{"formula": "AgBi2SbTe4", "sg": "P2/m", "xc": "r²SCAN+rVV10", "E above hull [meV atom⁻¹]": 103, "E_coh per atom [eV/atom]": 2.73, "DOS(EF) [per eV per atom]": 0.50, "unrenormalised electronic heat capacity coefficient [mJ/(mol K²)]": 9.52, "ρ [g/cm³]": 7.90, "DFT+SOC formation energy [eV/atom]": -0.093}
{"formula": "Sc6Rh5Ge", "sg": "Immm", "xc": "r²SCAN", "E above hull [meV atom⁻¹]": 71, "E_coh per atom [eV/atom]": 5.58, "DOS(EF) [per eV per atom]": 0.37, "unrenormalised electronic heat capacity coefficient [mJ/(mol K²)]": 10.6, "ρ [g/cm³]": 7.00}